First-principles data

r2SCAN meta-GGA gives triclinic CdMg$_{5}$Te$_{2}$O$_{12}$ [#1] a hole effective mass in the heaviest direction of 13.45 m_e, an energy separation between the highest and second-highest valence bands at the VBM k-point of 0.31 eV, a minimum energy separation to the next conduction band for states near the CBM of 1.79 eV, a minimum energy spacing between the highest and second-highest valence bands near the band edge of 0.05 eV, an abs(E$_{c}$↑ − E$_{c}$↓) of 0.00 eV and a splitting between the spin-up and spin-down valence band maxima of 0.00 eV.